First-principles data

Q: What does DFT-LDA give for tetragonal Li₄O₄V (I4̄)?
A: The cell volume (Z = 2) is 214.9 Å³ and the volume per atom is 11.94 Å³.

Q: What does GGA-PBEsol give for CoAg2CuSn2 (Immm) (remark: not the ground state)?
A: The cell volume (12 atoms) is 207.3 Å³ and the volume per atom is 17.27 Å³.

Q: What does PET-OMat-S (machine-learned potential) give for trigonal La₂O₉Ti₃Y (P3̄m1)?
A: The cell volume (Z = 1) is 183.4 Å³.

Q: What does r²SCAN give for monoclinic Ga₂Se₅ (C2/c)?
A: The cell volume (Z = 12) is 2247 Å³.